{"formula": "Ca₆PtSb₂ (calcium platinum antimonide)", "sg": "P6̄2m, #189", "xc": "r2SCAN+rVV10", "unit cell volume (9 atoms) [Å³]": 262.7, "volume per atom [Å³]": 29.19}